[rev-vdW-DF2] Se in P3121, #152, +1.5% [11-20]/[0001] shear strain: lowest Γ-point phonon frequency excluding acoustic modes (imaginary reported as negative) = 121.5 1/cm
[DFT (LDA)] PbTaNO2 in P4/mmm, #123, in the unit cell of BaTaNO2: K_0 = 193 GPa
[DFT-HSE06] yttrium scandium selenide YScSe3 in Imm2, #44: calculated minimum vertical gap between the valence and conduction bands = 2.37 eV, calculated E_g^SOC = 1.57 eV, calculated spin-orbit-corrected direct band-gap energy = 2.28 eV
[DD-RSH-CAM] mercury zinc sulfide Hg3ZnS4 in P-43m, #215, Li-on-Zn substitution (LiZn): (1+/1-) level relative to the valence band maximum = 0.39 eV, (1+/1-) level's depth below the conduction band minimum = 0.89 eV
[DFT-r2SCAN] titanium vanadium antimonide Ti2VSb in P42/mmc, #131: Ti–Ti nearest-neighbor distance = 2.54 Å, V–V nearest-neighbor distance = 2.59 Å, d_NN(Ti–Sb) = 2.87 Å
[DFT-r2SCAN] BaScSn intermetallic in P4/nmm, #129: Néel temperature = 338 K, magnon band width = 579 meV, max. magnon speed = 20 km s⁻¹
[r2SCAN+rVV10] SiC (110) [F-43m]/ZrO2 (110) [Pca21] interface: work of separation (WoS) = 2.59 J/m², minimum interfacial distance = 1.67 Å, interfacial dipole shift = 1.95 eV
[DFT-r2SCAN] RbPaOCl4 in C2/m: r2SCAN gap without SOC = 3.08 eV
[DFT-HSE06] K10PbHf3Mo12O48 in R-3, #148: calculated minimum vertical gap between the valence and conduction bands = 4.06 eV, calculated E_g^SOC = 4.03 eV, calculated spin-orbit-corrected direct band-gap energy = 4.03 eV
[r2SCAN + SOC] RbK3Sb2O5 in Cm, #8: valence-band spin splitting Δ_v = 0.00 meV, energy separation of the spin-split conduction bands = 43 meV
[DFT-r2SCAN] La15Mg4Al intermetallic in P4/mmm, #123: Al-site V_zz = -0.18 ×10²¹ V/m², EFG asymmetry parameter η at the Al site = 0.00, absolute value of eQV_zz/h at the aluminum nucleus = 0.651 MHz, position of the highest-frequency peak in the aluminum NQR spectrum = 0.195 MHz
[DFT-r2SCAN] NiAg2CuSn2 intermetallic in Immm, #71: E_f = 0.1 eV per atom
[r2SCAN with HSE06 band edges] diopside (CaMgSi2O6), F-on-O substitution (FO), frac. coords [0.14, 0.25, 0.68], Wyckoff symbol 8f: (1+/1-) level relative to the valence band maximum = 5.66 eV, (1+/1-) level's depth below the conduction band minimum = 1.35 eV
[DFT-r2SCAN] Mg3Ga2 intermetallic in R-3c, #167: 4s-projected electron count per Ga site in the occupied bands = 1.5, centroid of the occupied Ga 4s PDOS (E_F = 0) = -6.39 eV, 4p-projected electron count per Ga site in the occupied bands = 3.3, centroid of the occupied Ga 4p PDOS (E_F = 0) = -2.68 eV
[DFT-r2SCAN] Lu2Co2Pb intermetallic in Cmmm, #65: Co-site μ_spin magnitude (incl. SOC) = 1.58 μB
[DFT-r2SCAN] LiLaOSe in P4/nmm, #129: in-plane (ab) hole effective mass = 0.70 mₑ, m*_h,∥c = 1.8 mₑ
[DFT-r2SCAN] CaCuIn4 intermetallic in Cmcm, #63: absorption cross section per unit volume of a small sphere in water from 400 to 700 nm = 11 μm²/μm³, absorption cross section per unit volume of a small sphere in water from 700 to 1350 nm = 2.8 μm²/μm³
[DFT-r2SCAN] SrBi(BO3)2 in C2/c, #15 (remark: has imaginary modes; may be too low, without LO-TO splitting): phonon cut-off frequency ν_max = 1307 1/cm
[DFT-r2SCAN] NiPd6Sn intermetallic in P4/mmm, #123: Ni-site μ_spin magnitude (incl. SOC) = 1.02 μB
[DFT-r2SCAN] L12 TiCo3 in Pm-3m, +1.5% biaxial strain in the (001) plane (remark: doubtful): lowest Γ-point phonon frequency excluding acoustic modes (imaginary reported as negative) = 182.2 1/cm
[DFT (LDA)] Ca4Ni4Al intermetallic in C2/m, #12 (remark: doubtful: it includes the strain energy of another functional's geometry): E_f = -0.2 eV per atom
[r2SCAN with HSE06 band edges] MgZn7O8 in P3m1, Al on Zn's site, site 3d at 0.83 0.17 0.5 (remark: further charges may be stable): (1+/0) level relative to the valence band maximum = 2.77 eV, (1+/0) level's depth below the conduction band minimum = 0.04 eV
[r2SCAN shifted to the HSE06 gap + SOC] potassium mercury thallium selenide KHgTlSe in F-43m, #216: n_∞ = 3.39, high-frequency dielectric constant ε_∞ = 11.5, index of refraction at 589 nm = 4.64, energy at which direct absorption first reaches 1 per micrometre = 1.25 eV, calculated optical absorption onset relative to E_g = 0.00 eV, energy at which direct absorption first reaches 10 per micrometre = 1.81 eV
[r2SCAN+U shifted to the HSE06 gap] manganese niobium oxide Mn3Nb6O11 in P-3m1, #164: calculated optical absorption onset relative to E_g = 0.39 eV, energy at which direct absorption first reaches 10 per micrometre = 2.66 eV, coefficient of direct absorption for 589 nm light = 3.3 per μm, ideal PCE at 0.5 μm absorber thickness (direct transitions only) = 19.8 %